formula	symmetry	theory	remark	result
FeCoNiPt	P4/mmm	MACE-MPA-0 (machine-learned potential)	-	cell volume (Z = 2) 101.3 Å³
W$_3$Mo$_4$	Fmm2	MACE-MPA-0 (machine-learned potential)	-	volume of the conventional unit cell (Z = 4) 443.1 Å³
Ta$_3$Al	Cmcm	r2SCAN meta-GGA	-	volume of the unit cell (16 atoms) 277.4 Å³
L10 PdCu	-	PET-OMAD-S (machine-learned potential)	-	cell volume V (Z = 1) 25.97 Å³
Y$_3$BiO$_4$I$_4$	P4mm	r²SCAN+rVV10	-	unit cell volume 285.8 Å³; number of atoms in the cell 12
EuMnCoP$_2$	I$\bar{4}$m2	GGA-PBEsol	-	unit cell volume 144.9 Å³; number of formula units Z 2
Ni4Al3Si	R3	r2SCAN meta-GGA	-	unit-cell volume (hexagonal axes) 280.8 Å³; number of atoms in the cell 24
Li$_5$GaSe$_4$	I$\bar{4}$2m	HSE06 hybrid DFT	-	unit cell volume 404.8 Å³; number of atoms in the cell 20
SnMoN	P$\bar{3}$	r²SCAN+rVV10	-	conventional cell volume (Z = 24) 1372 Å³; volume per atom 19.05 Å³
Zn12(NH2)12ClF11	Cm	r2SCAN meta-GGA	-	cell volume V (120 atoms) 1495 Å³
BaLaAlTiO$_6$	F$\bar{4}$3m	HSE06 hybrid DFT	-	unit cell volume (40 atoms) 468.0 Å³
K2PtF4	Fmmm	GGA-PBEsol	-	unit cell volume (Z = 4) 497.3 Å³
HfFe$_5$S$_6$	P$\bar{3}$1m	r2SCAN meta-GGA	not the ground state	unit-cell volume 169.2 Å³; number of atoms in the cell 12; volume per atom 14.10 Å³
LuNiBC	P4/nmm	GGA-PBEsol	-	unit cell volume (Z = 2) 88.97 Å³
AgScP$_2$S$_6$	P$\bar{3}$1c	HSE06+D3	-	unit cell volume (20 atoms) 403.8 Å³; volume per atom 20.19 Å³
In2Ga2BAs5	I-4m2	r2SCAN meta-GGA	-	volume of the unit cell 458.4 Å³; number of formula units Z 2; volume per atom 22.92 Å³
MgNi2Si2	I4/mmm	r2SCAN meta-GGA	-	unit-cell volume (Z = 2) 138.2 Å³
SnC2Si5	Cm	GGA-PBEsol	-	unit-cell volume 240.5 Å³; number of atoms in the cell 16; volume per atom 15.03 Å³
Pr$_2$ZnSb$_4$	P$\bar{4}$m2	r2SCAN meta-GGA	-	cell volume (7 atoms) 197.3 Å³; volume per atom 28.18 Å³
ordered CdS$_{0.25}$Se$_{0.75}$	Cm	GGA-PBE	-	cell volume 462.3 Å³; number of atoms in the cell 16
Ag$_3$ScZrTe$_5$	Pm	r²SCAN+rVV10	-	cell volume (20 atoms) 531.2 Å³
MgHfPd$_2$	Cmmm	SOGGA	-	cell volume V 135.6 Å³; number of formula units Z 2
IrAl$_3$	P6$_3$/mmc	r2SCAN meta-GGA	-	cell volume 122.3 Å³; number of atoms in the cell 8
ε-Fe	-	GGA-PBEsol	-	cell volume 19.58 Å³; number of atoms in the cell 2; volume per atom 9.791 Å³